Calculated properties

Formula, Space group, Functional, Result
D022 TaAl3, I4/mmm, PET-OMat-S (machine-learned potential), unit cell volume (Z = 2) 128.0 Å³
WPdCu intermetallic, "Cmcm, no. 63", PET-OMat-S (machine-learned potential), unit cell volume 171.4 Å³; number of atoms in the cell 12
thallium strontium cerium chloride TlSrCeCl6, "P-31c, no. 163", r²SCAN+U, unit cell volume (Z = 2) 634.0 Å³
WGeSi, "I4mm, no. 107", PBEsol, cell volume V 84.64 Å³; number of formula units Z 2
Ga2Al2Sb3P7, "Imm2, no. 44", SevenNet-0 (machine-learned potential), unit-cell volume 662.3 Å³; number of atoms in the cell 28
nickel oxide Ni7O8, "C2/m, no. 12", r²SCAN+U, unit cell volume 565.8 Å³; number of formula units Z 4
barium strontium cadmium oxide BaSr2Cd2O5, "C2/m, no. 12", MACE-MPA-0+D3(BJ) (machine-learned potential), unit cell volume 324.5 Å³; number of formula units Z 2; volume per atom 16.22 Å³
vacancy-ordered double perovskite Cs2ZrBr6, Fm-3m, rev-vdW-DF2, cell volume V (Z = 4) 1262 Å³; volume per atom 35.05 Å³